Q: What does DFT (PBEsol) give for Ti4O in Pm-3m?
A: The conventional cell volume (5 atoms) is 69.35 Å³.

Task: estimate the MACE-MPA-0 (machine-learned potential) result for CdCs2GeS4 in I-4.
Answer: conventional cell volume 508.4 Å³ and number of formula units Z 2

Q: What does r2SCAN meta-GGA give for BiAuRb2Cs3Sb in R3m?
A: The conventional cell volume (hexagonal axes, 24 atoms) is 1067 Å³.

Task: estimate the ωB97X result for NaBeAs in P-6m2.
Answer: conventional cell volume (Z = 1) 58.46 Å³ and volume per atom 19.49 Å³